Calculations on the hafnium tantalum molybdenum silicide HfTa4MoSi4 in P4/m with MACE-MPA-0 (machine-learned potential) yield a cell volume of 154.3 Å³ and a number of formula units Z of 1.
With GGA-PBE, we obtain for the gallium aluminum nitride GaAl2N3 in Cm a cell volume (Z = 4) of 264.3 Å³.
With r2SCAN+rVV10, we obtain for Mg4NF5 in Cmmm a cell volume of 216.2 Å³ and a number of formula units Z of 2.
Calculations on the thallium copper thorium selenide TlCuThSe3 in Cmcm with GGA-PBE yield a cell volume of 681.6 Å³, a number of formula units Z of 4 and a volume per atom of 28.40 Å³.
Calculations on the indium gallium selenide In3GaSe4 in P3m1 with MACE-MPA-0+D3(BJ) (machine-learned potential) yield a cell volume of 231.6 Å³, a number of formula units Z of 1 and a volume per atom of 28.95 Å³.
Calculations on the lanthanum lutetium oxide La2Lu4O9 in C2/m with GGA-PBE yield a cell volume (30 atoms) of 436.5 Å³.
Calculations on cadmoselite (cadmium(II) selenide) with GGA-PBEsol yield a cell volume of 113.0 Å³ and a number of atoms in the cell of 4.
Calculations on PbCdTe2 in R-3m with GGA-PBE yield a cell volume (hexagonal axes, Z = 3) of 380.2 Å³.
With r2SCAN+U, we obtain for the lanthanum bismuth nickel oxide LaBi3Ni4O12 in P1 a cell volume (20 atoms) of 236.2 Å³.
Calculations on the lutetium aluminum oxide Lu3AlO6 in R-3 with r2SCAN meta-GGA yield a cell volume (hexagonal axes) of 741.2 Å³, a number of formula units Z of 6 and a volume per atom of 12.35 Å³.
Calculations on Sr2SnPtO6 in Fm-3m with GGA-PBEsol yield a cell volume (Z = 4) of 511.7 Å³.
Calculations on Sr2ZrHfO6 in Amm2 with GGA-PBEsol yield a cell volume (20 atoms) of 279.4 Å³.
With r2SCAN meta-GGA, we obtain for the europium yttrium sulfide EuY2S4 in Pnma a cell volume of 679.6 Å³ and a number of formula units Z of 4.
With r2SCAN meta-GGA, we obtain for dibarium magnesium disilicate (Ba2MgSi2O7) in P-421m a cell volume (Z = 2) of 366.0 Å³.
Calculations on CuAg5Sn2 intermetallic in Pm with r2SCAN meta-GGA yield a cell volume of 144.7 Å³ and a number of formula units Z of 1.
Calculations on Hg2ZnSeTe2 in Imm2 with DFT-LDA yield a cell volume (Z = 2) of 352.8 Å³ and a volume per atom of 29.40 Å³.